DFT results

Sr2Pd4In3Sn (P-4m2) / r2SCAN meta-GGA / hyperbolic spectral bandwidth Δ(ħω) 0.00 eV / average interband contribution to Im(ε) in the 800–2500 nm range 42
Ti5Ta2Nb (Fmm2) / r2SCAN meta-GGA / hyperbolic spectral bandwidth Δ(ħω) 0.00 eV / average interband contribution to Im(ε) in the 800–2500 nm range 49
Ba3Pd3Ge (Cmcm) / r2SCAN meta-GGA / hyperbolic spectral bandwidth Δ(ħω) 0.00 eV / average interband contribution to Im(ε) in the 800–2500 nm range 32
YRh2Ga3 (P6/mmm) / r2SCAN meta-GGA / hyperbolic spectral bandwidth Δ(ħω) 0.00 eV / average interband contribution to Im(ε) in the 800–2500 nm range 38
SrSn2 (R-3m) / r2SCAN meta-GGA / hyperbolic spectral bandwidth Δ(ħω) 0.07 eV / average interband contribution to Im(ε) in the 800–2500 nm range 4.0
BaAg2ZnAl (Imm2) / r2SCAN meta-GGA / hyperbolic spectral bandwidth Δ(ħω) 0.00 eV / average interband contribution to Im(ε) in the 800–2500 nm range 36
Sc2Co3Ir (R-3m) / r2SCAN meta-GGA / hyperbolic spectral bandwidth Δ(ħω) 0.00 eV / average interband contribution to Im(ε) in the 800–2500 nm range 47
YMnAl (Imma) / r2SCAN meta-GGA / hyperbolic spectral bandwidth Δ(ħω) 0.00 eV / average interband contribution to Im(ε) in the 800–2500 nm range 32